First-principles data

According to DFT (r2SCAN), CuAu-ordered GaAlAs$_2$ (at 2 GPa) (remark: doubtful: two programs disagree under PBEsol) has a lattice thermal conductivity parallel to c (300 K) of 44.49 W/m·K. In the lab, Al0.5Ga0.5As (alloy, F-43m) at ambient pressure shows a thermal conductivity of 11 W/(m K) (alloy).

According to DFT (r2SCAN), Mn3GaN in Pm-3m (remark: has imaginary modes; without LO-TO splitting) has a highest phonon wavenumber at q = 0 (without LO–TO splitting) of 584 cm^-1.

According to DFT (r2SCAN), Li$_4$CdN$_2$ in C2/m has a shortest Li–neighbor distance in the first coordination shell of 2.019 angstrom and a distance from Li to its farthest first-shell neighbor of 2.479 angstrom.

According to r²SCAN with HSE06 band edges, the $\mathrm{O_{i}}$ defect in Sc$_6$WO$_{12}$ in R-3 has a number of unpaired electrons per defect of charge +2 of 0.00, a number of unpaired electrons per defect of charge +1 of 1, a number of unpaired electrons per defect of charge 0 of 0.00 and a number of unpaired electrons per defect of charge -2 of 0.00.

At the r²SCAN+U + spin-orbit coupling level, electrons in YCoO3 in Pnma shows a Seebeck coefficient S at T = 900 K and doping concentration 1e+18 cm⁻³ of -814 μV K⁻¹, a Seebeck coefficient S at T = 900 K and doping concentration 1e+19 cm⁻³ of -616 μV K⁻¹, a Seebeck coefficient S at T = 900 K and doping concentration 1e+20 cm⁻³ of -418 μV K⁻¹ and a Seebeck coefficient S at T = 900 K and doping concentration 1e+21 cm⁻³ of -224 μV K⁻¹.

At the hybrid DFT (HSE06) level, the $\mathrm{Mg_{Ga}}$–$\mathrm{Be_{Ga}}$ center in cubic gallium arsenide shows an E$_{bind}$ (Fermi level at the valence band maximum, > 0 is attractive) of -0.27 eV, an E$_{bind}$ (Fermi level in the middle of the gap, > 0 is attractive) of -0.27 eV, an E$_{bind}$ (Fermi level at the conduction band minimum, > 0 is attractive) of -0.27 eV and an E$_{bind}$ (neutral pair from neutral constituents, > 0 is attractive) of -0.27 eV.

According to hybrid DFT (HSE06), AgAuCuSbS$_4$ in P222 has a lowest zone-center optical phonon frequency (negative if imaginary) of -51.58 cm^-1.

At the r²SCAN+rVV10 level, Y$_3$Au$_3$Bi$_4$ in P3m1 shows a bulk modulus of 63 GPa.

According to r²SCAN + spin-orbit coupling, AgTaF$_6$ (silver hexafluorotantalate) in P-31c has a spin splitting of the valence band of 0.00 meV, a valence-band spin-splitting strength α$_v$ of 0.00 eV Å, a conduction band spin-splitting energy of 0.00 meV and a linear spin-splitting coefficient of the conduction band of 0.00 eV Å.

According to DFT (PBEsol), HfGe$_2$Si$_3$N$_8$ in Cc has a ΔE$_f$ of -0.86 eV per atom.

At the r²SCAN+rVV10 with HSE06 band edges level, the barium fluoride (111)–indium(101) interface shows an n-SBH of 2.97 eV.

At the PBE0 level, BeMgSn$_2$Sb$_4$ in I-42m shows a V/N of 30.9 Å3/atom.

According to hybrid DFT (HSE06), Tl$_5$InCl$_6$ in C2/m has a theoretical minimum vertical gap between the valence and conduction bands of 2.67 eV, a theoretical E$_{gap}$ with SO coupling of 2.49 eV and a theoretical min. direct gap (incl. SOC) of 2.49 eV.

At the r²SCAN with HSE06 band edges level, the $\mathrm{O_{i}}$ defect in thortveitite-type indium disilicate shows a (1+/0) charge transition level above the VBM of 1.54 eV, a (1+/0) charge transition level below the CBM of 3.17 eV, a (0/2-) charge transition level above the VBM of 2.78 eV and a (0/2-) charge transition level below the CBM of 1.93 eV.

At the r²SCAN with HSE06 band edges level, a scandium monosilicide contact to gallium phosphide (110) (remark: this method failed a lab check: a barrier's change between two contacts on one III–V crystal; this method failed a lab check: a barrier's change between two nitrides or other such compounds on Si or Ge) shows an n-SBH of 0.63 eV and a p-SBH of 1.61 eV.

According to DFT (r2SCAN), double perovskite Sr$_2$LuIrO$_6$(001) (top layer 2 O, then LuIr) has a WF of 4.03 eV.